- Cu3Ge15O26 [Cm]: r²SCAN, from the optical spectrum Drude plasma energy ħω_p 2.05 eV